| Compound | Space group | System | Method | Dopant acceptor level above the VBM [eV] | Depth of the defect's deepest level from the nearer band edge [eV] |
|---|---|---|---|---|---|
| NaPtRhO4 | Pnma | N on O's site | r²SCAN, against HSE06's band edges | 0.45 | 0.45 |